Computed values

Mg1 O5 Zn4 [P3m1] by DFT-HSE06 => M_tot per f.u. 0.00 μB
Ti5Zn4Al [P4/mmm] by DFT-r2SCAN => M_tot per f.u. 2.76 μB
BaSe2S [P21] by r2SCAN+rVV10 => M_tot per f.u. 0.00 μB
As1 Ir1 La1 [I4_1md] by DFT-PBEsol => M_tot per f.u. 0.00 μB
Mg3HfTiMnN6 [C2] by DFT-r2SCAN (remark: another spin order may be lower) => M_tot per f.u. 3.0 μB
PtNi3 [R-3m] by WC => M_tot per f.u. 2.38 μB
Ni16 Sb2 Sn14 Zr15 [I-42m] by DFT-r2SCAN => M_tot per f.u. 0.00 μB
Fe6 Nb1 V5 [Cmmm] by DFT-r2SCAN => M_tot per f.u. 5.29 μB
CuSiO3 [Pmma] by rev-vdW-DF2+U (remark: not the ground state) => M_tot per f.u. 1.0 μB
Cd2 Co1 V1 [P4/mmm] by DFT-PBEsol (remark: another spin order may be lower) => M_tot per f.u. 1.37 μB
CoNi2Pt [P4/mmm] by DFT-r2SCAN => M_tot per f.u. 4.05 μB
As1 H1 N1 Ti3 [Cmcm] by DFT-r2SCAN => M_tot per f.u. 0.00 μB
MnZnOS [P3m1] by PBE+U (remark: another spin order may be lower) => M_tot per f.u. 5.0 μB
KPuF6 [P-31c] by DFT-r2SCAN => M_tot per f.u. 3.00 μB
Br1 Ca1 F1 Hg3 [P4/nmm] by DFT-r2SCAN => M_tot per f.u. 0.00 μB
YbMgPb [Pnma] by DFT-r2SCAN => M_tot per f.u. 0.00 μB
Pt3 Re1 S8 [C2/m] by DFT-HSE06 (remark: another spin order may be lower) => M_tot per f.u. 3.0 μB
YBi2FeO6 [R3] by rSCAN (remark: other calculations of this phase find no net moment) => M_tot per f.u. 5.0 μB
Al5 C5 Y2 [P-6m2] by DFT-r2SCAN => M_tot per f.u. 0.00 μB
Mo2 O8 Rb1 Sc1 [P-3m1] by r2SCAN+rVV10 => M_tot per f.u. 0.00 μB
gadolinium aluminate [P3m1] by r2SCAN+rVV10 (remark: another spin order may be lower) => M_tot per f.u. 7.0 μB
Co1 Mn3 [I4/mmm] by DFT-r2SCAN (remark: doubtful) => M_tot per f.u. 1.50 μB
B15 Cu16 S32 Tc1 [P-4] by r2SCANh => M_tot per f.u. 0.00 μB
Cs5RuO4F2 [Amm2] by r2SCAN+rVV10 => M_tot per f.u. 1.00 μB
TiMnSb [Pnma] by BLYP (remark: doubtful) => M_tot per f.u. 2.04 μB
F10 Rb1 V3 [Pmma] by DFT-r2SCAN => M_tot per f.u. 0.00 μB
potassium difluoroiodate [Pca2_1] by r2SCAN+rVV10 => M_tot per f.u. 0.00 μB
O8 P2 Sc1 Sr1 [C2/m] by DFT-r2SCAN => M_tot per f.u. 1.00 μB
AgAuF5 [C2/c] by DFT-r2SCAN => M_tot per f.u. 0.00 μB
Be4 Hf1 Zn1 [P-6m2] by DFT-PBE => M_tot per f.u. 0.00 μB
Sn1 Te3 Y4 [Cmmm] by DFT (LDA) => M_tot per f.u. 0.00 μB
Cs1 O5 Sc3 [P2_1/m] by DFT-r2SCAN => M_tot per f.u. 0.00 μB